Simulation summary

With PET-MAD-S 1.6 (machine-learned potential), we obtain for PtRb2F6 in Fm-3m a unit cell volume (Z = 4) of 627.1 Å³.

Calculations on TaNb2N3 in C2/m with PBEsol yield a cell volume V of 251.9 Å³, a number of formula units Z of 4 and a volume per atom of 10.50 Å³.

Calculations on Chevrel-phase Mo6NaSe8 with r2SCAN yield a volume of the unit cell (hexagonal axes, 45 atoms) of 963.9 Å³ and a volume per atom of 21.42 Å³.

Calculations on W2AgLaO8 in C2/m with PBEsol yield a conventional cell volume (48 atoms) of 653.6 Å³.

Calculations on InAl2P2As in Imm2 with LDA yield a volume of the unit cell (Z = 2) of 267.4 Å³.

Calculations on AuSr3PO2 in Pmm2 with r2SCAN yield a unit cell volume (70 atoms) of 1450 Å³.

With SevenNet-0 (machine-learned potential), we obtain for Cu4CdMg3O8 in Amm2 a volume of the unit cell of 373.5 Å³ and a number of formula units Z of 2.

With HSE12, we obtain for Ga2Pt3Mn in P-3m1 (remark: not the ground state) a conventional cell volume of 90.72 Å³ and a number of atoms in the cell of 6.

With HSE06, we obtain for Au2In3 in P-3m1 a unit cell volume (5 atoms) of 116.6 Å³.

With PET-OMat-S (machine-learned potential), we obtain for Ir3Ni in Pmmm a conventional cell volume (4 atoms) of 54.72 Å³.

With PBEsol, we obtain for ScBiPbTe4 in I-4m2 a unit-cell volume (Z = 2) of 467.1 Å³.

Calculations on SnZrS2Te2 in Cm with rVV10 yield a unit cell volume (12 atoms) of 346.0 Å³.